{"formula": "WMoTe4", "sg": "P21/m", "xc": "PBE+D3(BJ)", "volume of the unit cell (12 atoms) [Å³]": 293.3}
{"formula": "WReTe4", "sg": "Cm", "xc": "LDA", "volume of the unit cell [Å³]": 298.8, "number of atoms in the cell": 12}
{"formula": "FeIrPtGa", "sg": "F-43m", "xc": "HSE12s", "remark": "doubtful", "volume of the unit cell (16 atoms) [Å³]": 227.4, "volume per atom [Å³]": 14.21}
{"formula": "Ba₂InBSe₅", "sg": "Pm, no. 6", "xc": "r2SCAN", "volume of the unit cell [Å³]": 273.1, "number of formula units Z": 1}
{"formula": "Li₄Mg₂SiGeO₈", "sg": "Pm, no. 6", "xc": "PBEsol", "volume of the unit cell [Å³]": 167.5, "number of formula units Z": 1}
{"formula": "ScGaO", "sg": "P3̄, no. 147", "xc": "r2SCAN", "volume of the unit cell (Z = 24) [Å³]": 1038}
{"formula": "Sc₃Ru₂Zn", "sg": "P4/mmm, no. 123", "xc": "revTPSS", "volume of the unit cell [Å³]": 100.7, "number of atoms in the cell": 6, "volume per atom [Å³]": 16.79}
{"formula": "In₄IBr₃", "sg": "Cmmm, no. 65", "xc": "r2SCAN+rVV10", "volume of the unit cell (16 atoms) [Å³]": 584.3, "volume per atom [Å³]": 36.52}
{"formula": "BaPbSnBiO6", "sg": "F-43m", "xc": "r2SCAN", "volume of the unit cell [Å³]": 608.3, "number of atoms in the cell": 40, "volume per atom [Å³]": 15.21}
{"formula": "Mg₁₅H₂₂F₈", "sg": "C2/m, no. 12", "xc": "HSE06", "volume of the unit cell (Z = 2) [Å³]": 1426}
{"formula": "HfTaNbRu₃", "sg": "P4mm, no. 99", "xc": "PBEsol", "volume of the unit cell [Å³]": 95.02, "number of atoms in the cell": 6, "volume per atom [Å³]": 15.84}
{"formula": "NaFePt2O6", "sg": "P21/m", "xc": "r2SCAN+U", "volume of the unit cell (20 atoms) [Å³]": 266.2}
{"formula": "AsGaSc₂N₄", "sg": "Pm, no. 6", "xc": "MACE-MPA-0 (machine-learned potential)", "volume of the unit cell (8 atoms) [Å³]": 108.7}
{"formula": "Ca₂LaSc", "sg": "P4mm, no. 99", "xc": "rMS-RPBEl", "volume of the unit cell (4 atoms) [Å³]": 152.2}
{"formula": "MgTi₃N", "sg": "Pm3̄m, no. 221", "xc": "r2SCAN", "volume of the unit cell [Å³]": 72.95, "number of atoms in the cell": 5, "volume per atom [Å³]": 14.59}
{"formula": "Co₅Al₆", "sg": "Immm, no. 71", "xc": "PET-OMat-S (machine-learned potential)", "volume of the unit cell (22 atoms) [Å³]": 273.9}